[r2SCAN meta-GGA] Ba2LaPtO6 (Fm-3m, No. 225): unit cell volume = 633.2 Å³, number of formula units Z = 4
[r2SCAN meta-GGA] LaNiC2 (Amm2): unit cell volume (Z = 2) = 111.2 Å³, volume per atom = 13.90 Å³